First-principles data

r²SCAN+rVV10 run on N-terminated MoN(11−20) (δ-MoN type)–Rh(111) interface finished: work of separation = 2.53 J/m2, W_adh (upper limit 2 × metal surface energy) = 2.53 J/m2, wetting angle = 93 degrees, interfacial separation = 0.99 Å
r²SCAN+rVV10 run on orthorhombic SrGd2O4(100)/monoclinic V2O5(001) junction finished: work of separation = 0.80 J/m2, shortest distance across the interface = 2.47 Å, interface dipole (ID) = -3.07 eV
r²SCAN+rVV10 run on CaF2(111) (fluorite type)–V(110) interface (remark: this method failed a lab check: a work of adhesion's change between two substrates) finished: work of separation = 0.64 J/m2, W_adh (upper limit 2 × metal surface energy) = 0.64 J/m2, wetting angle = 141 degrees
r²SCAN+rVV10 run on tetragonal AgGaSe2(110)/tetragonal CdSiAs2(110) junction, coincidence cell 3 finished: work of separation = 0.63 J/m2, minimum film–substrate interatomic distance = 2.36 Å, interfacial dipole step Δ_dip = 0.16 eV
r²SCAN+rVV10 run on I-42d ZnGeP2(100) on C2/c BiO2(100) finished: work of separation = 2.21 J/m2, shortest distance across the interface = 1.75 Å, interface dipole (ID) = -0.180 eV
r²SCAN+rVV10 run on tetragonal TaMoN(001)/rhombohedral GeSb2Te4(0001) junction (remark: this method failed a lab check: work of separation) finished: work of separation = 0.73 J/m2
r²SCAN+rVV10 run on antifluorite K2S(110)/ferroelectric orthorhombic ZrO2(110) junction finished: work of separation = 1.43 J/m2, shortest distance across the interface = 2.49 Å, interface dipole (ID) = -1.16 eV
r²SCAN+rVV10 run on Pa-3 CoS2(100) on P63/mmc Co(10-10) finished: work of separation = 2.18 J/m2, shortest distance across the interface = 2.09 Å, Φ(film) − Φ(substrate) = -0.135 eV
r²SCAN+rVV10 run on hexagonal Nb4AlC3(0001)/rhombohedral AlF3(0001) junction (remark: this method failed a lab check: work of separation) finished: work of separation = 2.03 J/m2
r²SCAN+rVV10 run on cubic LaAlO3(110)/rhombohedral Sb2Te3(0001) junction finished: work of separation = 0.372 J/m2, shortest distance across the interface = 3.18 Å, interface dipole (ID) = -0.0319 eV
r²SCAN+rVV10 run on P63/mmc Ta2AlC(0001) on Pmc21 InGaN2(100) [wurtzite (11-20)] (remark: this method failed a lab check: work of separation) finished: work of separation = 4.03 J/m2
r²SCAN+rVV10 run on hexagonal NbB2(10-11)/cubic TiN(100) junction finished: work of separation = 1.85 J/m2, shortest distance across the interface = 2.33 Å, Φ(film) − Φ(substrate) = 1.58 eV
r²SCAN+rVV10 run on Pbca ZnAs(010) on R-3m SrCN2(01-12) finished: work of separation = 0.68 J/m2, shortest distance across the interface = 2.02 Å, interface dipole (ID) = 1.13 eV
r²SCAN+rVV10 run on Ta2C(0001) (anti-CdI2 type)–In(101) interface finished: work of separation = 3.21 J/m2, W_adh (upper limit 2 × metal surface energy) = 1.03 J/m2, wetting angle = 0 degrees, interfacial separation = 2.41 Å
r²SCAN+rVV10 run on P4/mbm Hf3Si2(100) on P63mc CdS(11-20) (remark: this method failed a lab check: work of separation) finished: work of separation = 2.29 J/m2
r²SCAN+rVV10 run on R-3m Bi(0001) on Fm-3m CdO(100), fit 2 (remark: this method failed a lab check: work of separation) finished: work of separation = 0.585 J/m2
r²SCAN+rVV10 run on cubic LaB6(111)/α2-Ti3Al(0001) junction finished: work of separation = 3.97 J/m2, shortest distance across the interface = 2.33 Å, Φ(film) − Φ(substrate) = -0.372 eV
r²SCAN+rVV10 run on L21 Co2FeAl(110)/fcc Pb(110) junction, coincidence cell 2 finished: work of separation = 1.71 J/m2, shortest distance across the interface = 2.51 Å, Φ(film) − Φ(substrate) = 0.965 eV
r²SCAN+rVV10 run on hexagonal NbN(10-10)/B2 TiTc(110) junction finished: work of separation = 4.40 J/m2, shortest distance across the interface = 1.95 Å, Φ(film) − Φ(substrate) = 0.74 eV
r²SCAN+rVV10 run on perovskite YScO3(001)/cubic CdTe(110) junction finished: work of separation = 0.630 J/m2, shortest distance across the interface = 2.21 Å, interface dipole (ID) = -0.836 eV
r²SCAN+rVV10 run on tetragonal Pt3Ge(211)/rock-salt MgO(100) junction (remark: this method failed a lab check: work of separation) finished: work of separation = 0.94 J/m2
r²SCAN+rVV10 run on Pmc21 AlGaN2(100) [wurtzite (11-20)] on P-4m2 AlGaAs2(112) [zincblende (110)] finished: work of separation = 1.26 J/m2, shortest distance across the interface = 1.90 Å, interface dipole (ID) = -0.13 eV
r²SCAN+rVV10 run on P21/m Ta2Se3(10-1) on Ia-3 Lu2O3(100) (remark: this method failed a lab check: work of separation) finished: work of separation = 1.20 J/m2
r²SCAN+rVV10 run on hexagonal SrAs(10-10)/monoclinic Y2S3(10-1) junction finished: work of separation = 0.88 J/m2, shortest distance across the interface = 2.68 Å, interface dipole (ID) = -0.57 eV
r²SCAN+rVV10 run on monoclinic Nb6C5(11-1)/cubic SrS(100) junction (remark: this method failed a lab check: work of separation) finished: work of separation = 1.13 J/m2
r²SCAN+rVV10 run on R-3m YOF(0001) on Cmc21 Si2N2O(010) finished: work of separation = 1.32 J/m2, shortest distance across the interface = 1.66 Å, interface dipole (ID) = -1.93 eV
r²SCAN+rVV10 run on delafossite PtCoO2(01-12)/rhombohedral RbIO3(11-20) junction (remark: this method failed a lab check: work of separation) finished: work of separation = 1.14 J/m2
r²SCAN+rVV10 run on hexagonal MoSe2(0001)/rhombohedral Ba3Nb2O8(0001) junction finished: work of separation = 0.313 J/m2, shortest distance across the interface = 3.59 Å, interface dipole (ID) = 0.531 eV
r²SCAN+rVV10 run on Fm-3m Ca(111) on Cmmm Nb5B6(010) finished: work of separation = 2.15 J/m2, shortest distance across the interface = 3.20 Å, Φ(film) − Φ(substrate) = -0.801 eV
r²SCAN+rVV10 run on Cmcm BaPdS2(110) on P42/nmc ZrO2(101) finished: work of separation = 0.65 J/m2, shortest distance across the interface = 2.63 Å, interface dipole (ID) = -1.21 eV
r²SCAN+rVV10 run on orthorhombic Ca3GeO(121)/trigonal Si3N4(10-10) junction finished: work of separation = 2.33 J/m2, shortest distance across the interface = 2.29 Å, interface dipole (ID) = -1.98 eV
r²SCAN+rVV10 run on trigonal Sm2O2Se(01-11)/tetragonal SnO2(100) junction finished: work of separation = 0.964 J/m2, shortest distance across the interface = 2.05 Å, interface dipole (ID) = -1.36 eV